DFT results

compound  space group  method  remark  net magnetic moment [μB/formula unit]
triclinic Ni4Pt7  #2  OFR2  -  5.17
hexagonal CoNiPd2  #187  PBEsol  another spin order may be lower  3.29
RbTe2O6  Fd-3m  r²SCAN+rVV10  -  0.00
C15 LuRh2  Fd-3m  HSE06  -  0.00
clinopyroxene FeGe2NaO6  -  PBEsol+U  not the ground state  5.0
monoclinic Cs2F6NaTi  #12  r²SCAN+U  -  1.0
cubic Laves phase Mo2Zr  -  HSE06  -  0.22
monoclinic Cl4F2NpTl2  #12  r²SCAN+rVV10  -  3.00
tetragonal MgO4Ru  #88  LAK  another spin order may be lower  1.97
orthorhombic Eu3FeO6  #36  r²SCAN+U  -  13.0
monoclinic AsSbTa  #12  r2SCAN  -  0.00
Y7ScV8O32  I-4  r²SCANh  -  0.00
orthorhombic CuO4Sc2  #19  r2SCAN  -  0.00
Ac3SnC  Pm-3m  r²SCAN+rVV10  -  0.00
triclinic AgBi16O56Zr15  #1  r2SCAN  the magnetic order is undecided  1.00
triclinic AuGeLa3  #2  r2SCAN  -  0.1
orthorhombic CaN2Si  #29  HSE06  -  0.00
hexagonal GaNTiV  #186  r2SCAN  -  0.00
monoclinic F3NaV  #9  r²SCAN+U  -  0.00
hexagonal Pb3SbZr5  #193  r2SCAN  -  0.00
Mg3HgS4  Pmn21  r2SCAN  -  0.00
Ti3SeS5  Pmn21  r²SCAN+rVV10  -  0.00
orthorhombic Mg2SSe2Zn  #36  r2SCAN  -  0.00
LaIr2Sn2  P4/nmm  r2SCAN  -  0.00
tetragonal Cl6CsTa  #132  r2SCAN  -  0.00
cubic Al3Ni3Si4  #229  r2SCAN  -  0.00
monoclinic GeS3Se  #5  r²SCAN+rVV10  -  0.00
monoclinic Ni11S24  #10  PBEsol  -  0.00
monoclinic Am2B2MgO6  #12  r2SCAN  -  14.00
rhombohedral Ge2MnNiO6  #148  r²SCAN+U  -  0.00
half-Heusler BiGdPd  -  r²SCAN+rVV10  in its own antiferromagnetic order  0.00
monoclinic La2O11Si2Ti2  #14  r2SCAN  -  0.00